## B2PAs [P-4m2], +1.5% biaxial strain in (100), no Poisson relaxation
DFT (r2SCAN) results
frequency of the lowest Γ-point optical mode (negative values denote imaginary frequencies): 259.9 1/cm

## PdCu3 [I4/mmm]
DFT (r2SCAN) results
absorptive part of the interband relative permittivity at 0.5 eV: 12
absorptive part of the interband relative permittivity at 0.75 eV: 7.9
absorptive part of the interband relative permittivity at 1 eV: 11
absorptive part of the interband relative permittivity at 1.25 eV: 22
absorptive part of the interband relative permittivity at 1.5 eV: 18
absorptive part of the interband relative permittivity at 2 eV: 14

## Y4Cu2ZnAl [R-3m]
DFT (r2SCAN) results
rigidity modulus: 33.4 GPa
Young's modulus: 86.4 GPa
Poisson's ratio: 0.29
mass density: 5.39 g/cm³
bulk modulus B: 69.0 GPa
universal elastic anisotropy index: 0.43

## LaCo3Pd2 [Cmmm], -1% axial strain in the [010] direction
DFT-PBEsol results
frequency of the lowest Γ-point optical mode (negative values denote imaginary frequencies): 75.89 1/cm

## W2O3(PO4)2 [Pnnm]
DFT (r2SCAN) results
W-site Vzz: 15.8 ×10²¹ V/m²
tungsten electric field gradient (EFG) asymmetry parameter: 0.93
P-site Vzz: -1.95 ×10²¹ V/m²
phosphorus electric field gradient (EFG) asymmetry parameter: 0.46

## Ni3Ag [Pmm2]
SevenNet-l3i5 (machine-learned potential) results
frequency of the lowest Γ-point optical mode (negative values denote imaginary frequencies): 89.85 1/cm

## La3BiS6 [R-3], T/K = 600
r²SCAN+rVV10 results
median free path of the heat carriers: 30 nm
κ-weighted median phonon speed: 1.8 km s⁻¹
median relaxation time τ of the heat carriers: 14 ps

## Ti3Co2Ga [P4/mmm]
DFT (r2SCAN) results
site-projected magnetic moment of Co: 1.52 μ_B

## Sr6SnGeNF [F-43m]
DFT-PBEsol results
frequency of the lowest Γ-point optical mode (negative values denote imaginary frequencies): -36.33 1/cm

## ordered CdTe0.75Se0.25 [Pmm2], Te antisite on the Cd site, 1a site (0, 0, 0), most favorable growth conditions for the defect
r²SCAN+rVV10 with HSE06 band edges results
remark: further charges may be stable
formation energy at the VBM for charge state +2: 0.76 eV
formation energy at the VBM for charge state +1: 0.89 eV
formation energy at the VBM for charge state 0: 1.40 eV
formation energy at the VBM for charge state -1: 2.74 eV
formation energy at the VBM for charge state -2: 4.02 eV

## AlTaS4 [P2/m], electron transport
r²SCAN + SOC results
remark: The undoped crystal's own electrons and holes change the coefficient by 10 μV/K or more up to 10¹⁸ per cm³ at 300 K, up to 10¹⁹ at 600 K and up to 10²⁰ at 900 K, and the second set's often at heavier doping and lower temperature too. Those values hang on the gap, and on giving electrons and holes the same relaxation time. r2SCAN usually makes a gap too narrow. HSE06 gives these bands a gap of 0.55 eV
Seebeck coefficient at 300 K and a carrier concentration of 1e+18 cm⁻³: -380 μV K⁻¹
Seebeck coefficient at 300 K and a carrier concentration of 1e+19 cm⁻³: -284 μV K⁻¹
Seebeck coefficient at 300 K and a carrier concentration of 1e+20 cm⁻³: -122 μV K⁻¹
Seebeck coefficient at 300 K and a carrier concentration of 1e+21 cm⁻³: -28 μV K⁻¹

## Ba2InO3F [P4/nmm], O antisite on the F site, at the defect's most favorable μ limit
r²SCAN with HSE06 band edges results
remark: further charges may be stable
formation energy at the VBM for charge state -1: 1.12 eV

## (101)-oriented Sr8Bi4OF2 surface [I4/mmm], top layer Sr, then Bi, Sr and F, from the bulk band edges
hybrid DFT (HSE06) results
surface EA: 1.48 eV

## Ba3InRhO6 [R-3c]
DFT (r2SCAN) results
NN Rh–O separation: 2.08 Å
NN In–O separation: 2.23 Å
NN Ba–O separation: 2.67 Å

## Sr2IrPd3Ge4 [P-4m2]
DFT (r2SCAN) results
11 component of the elastic stiffness tensor in Voigt notation: 143 GPa
12 component of the elastic stiffness tensor in Voigt notation: 53.8 GPa
13 component of the elastic stiffness tensor in Voigt notation: 89.0 GPa
33 component of the elastic stiffness tensor in Voigt notation: 136 GPa
44 component of the elastic stiffness tensor in Voigt notation: 50.4 GPa
66 component of the elastic stiffness tensor in Voigt notation: 19.2 GPa

## Y2As [Cmcm]
r²SCAN+rVV10 results
Y 4d PDOS at EF (states/eV/Y atom): 0.85
As 4s PDOS at EF (states/eV/As atom): 0.006
As 4p PDOS at EF (states/eV/As atom): 0.070

## GaAl2N3 [Cm], H interstitial defect
hybrid DFT (HSE06) results
E(+1/-1) - E_VBM: 2.92 eV
E_CBM - E(+1/-1): 1.76 eV

## ZnPuO4 [Pnc2]
DFT (r2SCAN) results
valence band effective density of states Nv at 300 K: 1.3e+20 per cm³
energy offset ΔE to the next same-spin valence band: 0.29 eV
energy distance to the opposite-spin VBM: 0.74 eV

## Bi2MnScO6 [C2/c]
r²SCAN+U results
energy offset ΔE to the next same-spin valence band: 0.01 eV

## Ca5YMg6 [Immm]
DFT (r2SCAN) results
NN Y–Mg separation: 3.34 Å
NN Ca–Mg separation: 3.37 Å

## SrRuRhSi2 [I-4m2], (100) surface, 8.3 Å film
DFT (r2SCAN) results
surface formation energy: 1.78 J/m^2

## F-43m AlSb(110) on I-42d AgGaTe2(110), fit 3
hybrid DFT (HSE06) results
remark: this method missed its lab check
valence band lineup (AlSb measured from AgGaTe2): 0.19 eV
conduction band lineup (AlSb measured from AgGaTe2): 0.68 eV

## CaP4O11 [Cmce], N dopant on an O site, 16g site at (0.1, 0.01, 0.27)
r²SCAN with HSE06 band edges results
E(0/-1) - E_VBM: 2.56 eV
E_CBM - E(0/-1): 4.84 eV

## KCu3Te2 [C2/m]
hybrid DFT (HSE06) results
calculated smallest valence-to-conduction band separation at the same k-point: 1.36 eV
calculated band gap with SOC: 1.27 eV
calculated Eg^dir (with SOC): 1.27 eV

## LaYO3 [P-6m2], +0.8% biaxial strain parallel to (0001)
DFT (r2SCAN) results
hole effective mass mh* harmonically averaged over directions: 1.652 m0
strain energy per atom: 1.530 meV per atom
average in-plane stress (σxx + σyy)/2 (tensile > 0): 1.677 GPa

## ZrIr [Pnma], (101) surface
DFT-PBEsol results
E_vac − EF: 3.38 eV

## MoTeSe on MoSeTe
HSE06 with r²SCAN's spin-orbit shift results
calculated energy gap of MoSeTe: 1.592 eV
calculated energy gap of MoTeSe: 1.592 eV

## ordered K0.5Na0.5LiMgSiS4 [P-4], temperature: 300
r²SCAN+rVV10 results
c-axis phonon thermal conductivity κph at T = 300 K (Boltzmann transport equation, r²SCAN meta-GGA): 0.81 W m-1 K-1

## Rb5CmO4 [Pmmn]
r²SCAN+rVV10 results
E_above_hull: 0.0 meV per atom
atomization energy per atom: 3.75 eV atom⁻¹
mass density: 4.90 g/cm³
net magnetic moment: 0.00 μB per formula unit
E_form (SOC): -1.789 eV atom⁻¹

## SrNi2Zn2 [I4/mmm]
DFT (r2SCAN) results
maximum ρλ over the transport axes: 18.0 ×10⁻¹⁶ Ω m²

## AuNi4Cu4In3 [P3m1], at 3 GPa
DFT (r2SCAN) results
calculated Eg: 0.00 eV

## BaSrGe2 [Pmc21]
hybrid DFT (HSE06) results
calculated Eg: 0.00 eV